PdAu4 (space group Immm) was studied in GGA-PBEsol, where its unit cell volume equals 164.6 Å³ and its number of atoms in the cell equals 10.
Within r²SCAN+rVV10, Bi3Br2IS (space group C2/m, #12) is found to have a unit cell volume of 960.1 Å³ and a number of formula units Z of 4.
hexagonal K3Sb was studied in DFT-LDA, where its unit cell volume equals 314.0 Å³, its number of formula units Z equals 2 and its volume per atom equals 39.25 Å³.
Within EAM (force field), Fe9PdPt2 (space group P4/mmm, #123) is found to have a unit cell volume (12 atoms) of 146.1 Å³.
Within optB86b-vdW, Pt2Se3 (space group R-3m, #166) is found to have a unit cell volume (hexagonal axes) of 605.7 Å³ and a number of formula units Z of 6.
Cu2GeSe3 (space group Cmc21) was studied in MACE-MPA-0 (machine-learned potential), where its unit cell volume equals 534.1 Å³, its number of atoms in the cell equals 24 and its volume per atom equals 22.25 Å³.
Within GGA-PBEsol, Mg3B5C (space group P-6m2) is found to have a unit cell volume of 81.99 Å³ and a number of formula units Z of 1.
CaZrPbO5 (space group P-1) was studied in r²SCAN+rVV10, where its unit cell volume equals 224.5 Å³, its number of atoms in the cell equals 16 and its volume per atom equals 14.03 Å³.
Mo2SSeTe2 (space group Pm) was studied in rVV10, where its unit cell volume equals 140.5 Å³ and its number of formula units Z equals 1.
Au2Al (space group Pnma) was studied in r²SCAN, where its unit cell volume equals 197.8 Å³, its number of formula units Z equals 4 and its volume per atom equals 16.48 Å³.
Ag3Ba2LaO7 (space group Pmmm, #47) was studied in GGA-PBEsol, where its unit cell volume equals 200.6 Å³ and its number of formula units Z equals 1.
Within HSE06+D3(BJ), ordered Ba0.5Ca0.5I0.25Br1.75 (space group Cm, #8) is found to have a unit cell volume of 881.2 Å³, a number of atoms in the cell of 24 and a volume per atom of 36.72 Å³.
SrIr4Ge6 (space group I-42m) was studied in r²SCAN, where its unit cell volume (22 atoms) equals 398.9 Å³ and its volume per atom equals 18.13 Å³.
AlSb (space group P42/mnm, #136) was studied in r²SCAN, where its unit cell volume (8 atoms) equals 247.8 Å³.
Pt13Te15 (space group R3m, #160) was studied in r²SCAN+D4, where its unit cell volume (hexagonal axes, 84 atoms) equals 1946 Å³ and its volume per atom equals 23.17 Å³.
Within r²SCAN, K3O12V3Y2 (space group Ia-3d, #230) is found to have a unit cell volume (Z = 8) of 2390 Å³.
Ag2SeSrTe (space group P3m1, #156) was studied in HSE, where its unit cell volume equals 136.5 Å³ and its number of formula units Z equals 1.
CuGaPt2 (space group Fmmm, #69) was studied in r²SCAN, where its unit cell volume (16 atoms) equals 222.8 Å³ and its volume per atom equals 13.93 Å³.
Within DFT-LDA, MoP (space group P63/mmc) is found to have a unit cell volume of 55.89 Å³, a number of formula units Z of 2 and a volume per atom of 13.97 Å³.
Within r²SCAN+rVV10, Sn5C4Ge (space group P3m1) is found to have a unit cell volume of 180.2 Å³ and a number of atoms in the cell of 10.
Au4Cu3 (space group C2/m, #12) was studied in r²SCAN, where its unit cell volume (Z = 2) equals 215.2 Å³.
Ga2LaTi2 (space group I4/mmm, #139) was studied in r²SCAN+rVV10, where its unit cell volume (10 atoms) equals 211.8 Å³ and its volume per atom equals 21.18 Å³.
CsH2RbSSe (space group P21, #4) was studied in r²SCAN+rVV10, where its unit cell volume equals 345.1 Å³ and its number of atoms in the cell equals 12.
Within BLYP, NaLiTaNbO6 (space group C2) is found to have a unit cell volume of 276.4 Å³ and a number of formula units Z of 2.
Within PET-OMat-S (machine-learned potential), Ba2NbO6Sn (space group P4/mmm, #123) is found to have a unit cell volume of 148.5 Å³ and a number of formula units Z of 1.
Within GGA-PBEsol, macedonite (O3PbTi) is found to have a unit cell volume (5 atoms) of 63.43 Å³ and a volume per atom of 12.69 Å³.
Within GGA-PBEsol, Al3As2P (space group I-4m2, #119) is found to have a unit cell volume of 264.9 Å³ and a number of formula units Z of 2.
CdY2ScC (space group P4/mmm) was studied in GGA-PBEsol, where its unit cell volume equals 107.5 Å³ and its number of atoms in the cell equals 5.
LiZr2Ir2CuSn2 (space group R3m) was studied in r²SCAN+rVV10, where its unit cell volume (hexagonal axes, Z = 3) equals 401.5 Å³.
BiCsO5Sr2 (space group Immm, #71) was studied in r²SCAN, where its unit cell volume equals 319.6 Å³, its number of formula units Z equals 2 and its volume per atom equals 17.75 Å³.
Within r²SCAN, Be (space group P63/mmc, #194) is found to have a unit cell volume of 15.80 Å³ and a number of atoms in the cell of 2.
Within Stillinger-Weber (force field), CdS2Zn (space group R3m, #160) is found to have a unit cell volume (hexagonal axes) of 265.9 Å³, a number of formula units Z of 3 and a volume per atom of 22.15 Å³.